DFT results

Crystal; System; Theory; Magnetic moment (q = 0) [Bohr magnetons]
wurtzite ZnO; lithium on the zinc site paired with an interstitial hydrogen atom; HSE; 0